Simulation summary

Calculations on HfTaTiO₆ (Imm2, No. 44) with DFT (PBEsol) yield a volume of the unit cell (Z = 2) of 180.3 Å³.
Calculations on GeSb₂Te₄ (I4̄m2, No. 119) with vdW-DF3-opt1 yield a cell volume (Z = 2) of 437.8 Å³.
Calculations on KLiBi₂O₆ (R32, No. 155) with SevenNet-0+D3(BJ) (machine-learned potential) yield a unit-cell volume (hexagonal axes) of 416.7 Å³, a number of formula units Z of 3 and a volume per atom of 13.89 Å³.
Calculations on MgZn₂O₃ (Cc, No. 9) with MACE-MPA-0 (machine-learned potential) yield a cell volume (24 atoms) of 295.1 Å³.
With r²SCAN+D4, we obtain for CrF₂ (P2₁/c, No. 14) a volume of the conventional unit cell of 77.16 Å³ and a number of atoms in the cell of 6.
With DFT (r2SCAN), we obtain for NaZn₂InS₄ (Cm, No. 8) a cell volume (Z = 2) of 360.6 Å³.
With vdW-DF3-opt2, we obtain for LiGaS₂ (I4̄2d, No. 122) a cell volume of 318.0 Å³ and a number of formula units Z of 4.
With DFT (r2SCAN), we obtain for Cs₃CaCd₂F₉ (P3̄m1, No. 164) a unit cell volume (Z = 1) of 271.5 Å³.
Calculations on Na₂IrN (Immm, No. 71) with DFT (r2SCAN) yield a unit-cell volume of 141.7 Å³, a number of atoms in the cell of 8 and a volume per atom of 17.71 Å³.
Calculations on AgAu₃In₈ (P422, No. 89) with DFT (LDA) yield a unit-cell volume (12 atoms) of 252.2 Å³.
With DFT (PBEsol), we obtain for EuC₂ (C2/c, No. 15) a cell volume V of 187.5 Å³ and a number of atoms in the cell of 12.
With DFT (PBE), we obtain for ZnTe a unit cell volume (Z = 4) of 234.1 Å³.
With DFT (PBEsol), we obtain for HfPbGe2O8 (C2/m) a unit cell volume of 271.8 Å³, a number of formula units Z of 2 and a volume per atom of 11.33 Å³.
Calculations on Ti₃SnO₈ (Immm, No. 71) with DFT (PBEsol) yield a conventional cell volume of 259.2 Å³, a number of formula units Z of 2 and a volume per atom of 10.80 Å³.
With DFT (r2SCAN), we obtain for CdBeS₂ (Pna2₁, No. 33) a unit-cell volume of 305.8 Å³ and a number of atoms in the cell of 16.
Calculations on Mn₃Fe₂Ge₃ (P6₃/mcm, No. 193) with DFT (r2SCAN) yield a volume of the conventional unit cell (16 atoms) of 218.7 Å³ and a volume per atom of 13.67 Å³.
Calculations on Na3LiNb4O12 (R3) with SevenNet-l3i5 (machine-learned potential) yield a unit cell volume (hexagonal axes, 60 atoms) of 739.6 Å³ and a volume per atom of 12.33 Å³.
With optPBE-vdW, we obtain for Hf₅FeS₆ (P3̄1m, No. 162) (remark: not the ground state) a unit cell volume (12 atoms) of 204.1 Å³ and a volume per atom of 17.01 Å³.
With DFT (PBEsol), we obtain for Pd₂Ni₆GeSi₇ (Pm, No. 6) a unit-cell volume of 203.1 Å³, a number of formula units Z of 1 and a volume per atom of 12.70 Å³.
With DFT (r2SCAN), we obtain for Ag₂₀Au₁₅Sn (Pmm2, No. 25) a volume of the conventional unit cell of 631.1 Å³ and a number of atoms in the cell of 36.
With DFT (r2SCAN), we obtain for Ag₆Au₂Te₃Se (R3, No. 146) a unit cell volume (hexagonal axes) of 890.2 Å³ and a number of atoms in the cell of 36.
With PET-MAD-S 1.6 (machine-learned potential), we obtain for WAlO₄ (Cmmm, No. 65) a volume of the conventional unit cell of 119.1 Å³ and a number of formula units Z of 2.
Calculations on ordered Cd₀.₅Zn₀.₅Te (P3m1, No. 156) with PBE+D3 yield a unit cell volume of 125.1 Å³ and a number of atoms in the cell of 4.
With HISS, we obtain for Ga3Al2N3P2 (R3m) a unit cell volume (hexagonal axes, 30 atoms) of 423.3 Å³ and a volume per atom of 14.11 Å³.
With MS2, we obtain for MgWN₂ (P6₃/mmc, No. 194) a cell volume V (Z = 2) of 76.74 Å³ and a volume per atom of 9.593 Å³.
Calculations on Ta₂Pd (I4/mmm, No. 139) with BEEF-vdW yield a conventional cell volume (Z = 2) of 103.4 Å³ and a volume per atom of 17.23 Å³.
With DFT (r2SCAN), we obtain for Hf₃Zr₂Ge₃ (P6₃/mcm, No. 193) a volume of the conventional unit cell (Z = 2) of 309.0 Å³.
Calculations on WZnO2 (R-3m) with DFT (PBEsol) yield a unit-cell volume (hexagonal axes, Z = 3) of 142.2 Å³.
Calculations on RhCo (P4/mmm, No. 123) with SevenNet-l3i5 (machine-learned potential) yield a unit cell volume of 25.02 Å³, a number of formula units Z of 1 and a volume per atom of 12.51 Å³.
Calculations on As₄Se₃SBr₄ (Cm, No. 8) with r²SCAN+D3(BJ) yield a unit cell volume of 632.9 Å³ and a number of atoms in the cell of 24.
With BEEF-vdW, we obtain for MgZnSeS (Cc, No. 9) a volume of the conventional unit cell of 378.0 Å³ and a number of formula units Z of 4.
With r²SCAN+rVV10, we obtain for NaCl-type YAs a cell volume of 195.6 Å³, a number of formula units Z of 4 and a volume per atom of 24.45 Å³.